[rev-vdW-DF2] Ga2TeSe [P-6m2]: cell volume = 223.0 Å³, number of formula units Z = 2, volume per atom = 27.87 Å³